DFT results

Within r2SCAN, tetragonal Sr2MgMoO6(001) surface (MgMoO4 termination above Sr2O2, from the bulk band edges) is found to have a surface electron affinity χ of 3.79 eV.